| Crystal | Symmetry | Functional | ⟨ε$_{2}$^inter⟩ (800–2500 nm) |
|---|---|---|---|
| tetragonal VFeAu intermetallic | No. 107 | r²SCAN | 29 |
| orthorhombic Pt$_{2}$RhGa intermetallic | No. 69 | r²SCAN | 57 |
| ZrPd4Sn | Cmmm | r²SCAN | 22 |
| orthorhombic HoCoSi$_{2}$ (holmium cobalt silicide) | No. 63 | r²SCAN | 24 |
| monoclinic C2 Hf8 N3 | No. 12 | r²SCAN | 28 |
| tetragonal LaYIn$_{2}$ intermetallic | No. 123 | r²SCAN | 35 |
| monoclinic Ag$_{5}$AuZn$_{4}$ intermetallic | No. 12 | r²SCAN | 58 |
| Hf2Zn3Ga | Pmm2 | r²SCAN | 24 |